Q: What does r2SCAN+rVV10 give for amorphous indium-arsenic-selenium-sulfur (17 at.% In, 21 at.% As, 56 at.% Se and 6 at.% S) (remark: a learned potential made the glass)?
A: The electronic dielectric constant is 8.52 and the static dielectric constant is 20.9.

Task: estimate the r2SCAN+rVV10 shifted to the HSE06 gap result for Cs2ZnSe2 [Ibam].
Answer: onset of direct absorption at 1 per μm 3.40 eV, calculated onset above band gap 0.16 eV, onset of direct absorption at 10 per μm 4.04 eV, direct absorption at 589 nm 0.00 per μm and efficiency of an ideal solar cell 0.5 μm thick by direct absorption 1.6 %

Q: What does r2SCAN with HSE06 band edges give for Se on P's site in alpha-ZnP2 [P43212] (site 8b at 0.01 0.02 0.37)?
A: The unpaired electrons (charge +1) is 0.00, the unpaired electrons (charge 0) is 1 and the unpaired electrons (charge -1) is 0.00.

Q: What does r2SCAN+rVV10 give for Li2Tl2Se3S [C2]?
A: The energy above hull is 26 meV/atom, the cohesive energy is 3.12 eV/atom, the density is 5.55 g/cm³ and the formation energy with spin-orbit coupling is -0.722 eV/atom.